Simulation summary

With r2SCAN meta-GGA, we obtain for TiRuAs [Ima2] a n(Ti 3d) per atom summed over filled states of 2.9, an EF-referenced center of mass of the occupied Ti 3d partial DOS of -2.47 eV, a n(Ru 4d) per atom summed over filled states of 7.3, an EF-referenced center of mass of the occupied Ru 4d partial DOS of -2.98 eV, a n(As 4s) per atom summed over filled states of 1.5 and an EF-referenced center of mass of the occupied As 4s partial DOS of -12.82 eV.